Task: estimate the r2SCAN result for BaH4I2O10·2H2O (space group C2/c).
Answer: elastic stiffness constant C11 76.4 GPa, elastic stiffness constant C12 29.8 GPa, elastic stiffness constant C13 23.5 GPa, elastic stiffness constant C22 65.2 GPa, elastic stiffness constant C23 37.4 GPa and elastic stiffness constant C33 64.7 GPa

Task: estimate the r2SCAN+rVV10 result for C6H16F2N4O2 (space group P1, #1).
Answer: m*_DOS (electrons) 15 m0, effective conduction band density of states (300 K) 1.4e+21 cm^-3, energy separation between the two lowest conduction bands 0.13 eV, effective mass of a hole (m*h) 43 m0, mdh* 17 m0 and effective density of states in the valence band at 300 K 1.8e+21 cm^-3

Q: What does HSE06+SOC give for electrons as charge carriers in BaSr2Bi2 (space group P-3m1, #164)?
A: The S (600 K, doping 1e+18 cm⁻³) is -450 μV/K, the S (600 K, doping 1e+19 cm⁻³) is -284 μV/K, the S (600 K, doping 1e+20 cm⁻³) is -184 μV/K and the S (600 K, doping 1e+21 cm⁻³) is -82 μV/K.

Task: estimate the r2SCAN result for Ba3In2MoO9 (space group P-3m1, #164).
Answer: mean Bader basin volume V_Bader of Ba 22.3 Å³, mean Bader basin volume V_Bader of In 11.1 Å³, mean Bader basin volume V_Bader of Mo 8.4 Å³ and mean Bader basin volume V_Bader of O 13.2 Å³